DFT results

formula & space group & theory & B0 [GPa] \\
\hline
NiTa2O6 & P42/mnm & r2SCAN meta-GGA & 210 \\